Calculated properties

With r2SCAN, we obtain for Ag$_{3}$Zn$_{2}$Al$_{6}$ (space group R-3m) an absorption of a small sphere in water (400 to 700 nm) of 6.4 μm²/μm³ and an absorption of a small sphere in water (700 to 1350 nm) of 1.3 μm²/μm³. With r2SCAN, we obtain for Na$_{2}$Al(OH)$_{4}$Cl (space group P4/nmm) a shear modulus of 18.9 GPa, a Young's modulus of 48.0 GPa, a Poisson ratio of 0.27, a density of 2.08 g/cm³, a hydrostatic bulk modulus of 35.1 GPa and a universal anisotropy index of 0.42.